Cr2NbN3 (space group Immm) / r2SCAN / net moment per formula unit: 4.64 μB
SnSi10N12 (space group I-43m) / r2SCAN / net moment per formula unit: 0.00 μB
KAg2NbSe4 (space group Ama2) / HSEsol / net moment per formula unit: 0.00 μB
CuSiO3 (space group Pmma) / mBEEF (remark: not the ground state) / net moment per formula unit: 1.0 μB